First-principles data

Crystal & Space group & Method & Plasma energy [eV] & rms electron group velocity at E$_{F}$ [×10⁵ m/s] & Product of electrical resistivity ρ and carrier mean free path λ [×10⁻¹⁶ Ω m²] & Lowest free-carrier plasma energy [eV] & Largest principal plasma frequency [eV] & ρ$_{0λ}$ along the best axis [×10⁻¹⁶ Ω m²] \\
\hline
Hf2TiNi2 & Immm & r²SCAN & 3.70 & 3.02 & 11.3 & 2.61 & 4.37 & 8.53 \\
La$_{7}$GeBi$_{2}$N$_{2}$ & I4/mmm & r2SCAN+rVV10 & 3.14 & 3.70 & 19.9 & 1.48 & 3.70 & 14.6 \\
CaAu$_{6}$In & Amm2 & r²SCAN & 6.23 & 9.39 & 12.5 & 5.43 & 6.85 & 10.9 \\
V$_{5}$Rh$_{4}$Pd & P4/mmm & r²SCAN & 5.10 & 3.91 & 8.01 & 4.40 & 5.42 & 6.87 \\